Computed values

Within rev-vdW-DF2, Bi2As2Se3Te3 (space group R3m) is found to have a mean atomic volume of 28.5 Å^3/atom.